Computed values

We ran PBEsol+D3(BJ) on Hg4PbSe2Te3 in C2/m (remark: doubtful: it includes the strain energy of another functional's geometry) and found that its formation energy is -0.10 eV per atom.
We ran HSE on SrIr2P2 in P3221 and found that its formation energy is -1.07 eV per atom.
When BiMg3O5 in P-1 is calculated with r2SCAN+rVV10, the formation energy is -2.35 eV per atom.
We ran r²SCAN on V4Zn5 in I4/mmm and found that its formation energy is -0.09 eV per atom.
We ran r²SCAN on AuO2Sc in P63/mmc and found that its formation energy is -2.43 eV per atom.
We ran r²SCAN on Ba3InSn8 in P3m1 and found that its formation energy is -0.40 eV per atom.
When Au3Se4Ta in Ima2 is calculated with GGA-PBEsol, the formation energy is -0.14 eV per atom.
When Nb2O9Pb3Sr in P-3m1 is calculated with AM05, the formation energy is -2.07 eV per atom.
When InS3Sm in Pmc21 is calculated with r²SCAN, the formation energy is -1.58 eV per atom.
When Ga2LuPd2 in I4/mmm is calculated with GGA-PBEsol, the formation energy is -0.74 eV per atom.
We ran r²SCAN on AuLi3O3 in P42/mnm and found that its formation energy is -1.50 eV per atom.
We ran r²SCAN on Ba2O4Ta in I4/mmm and found that its formation energy is -3.05 eV per atom.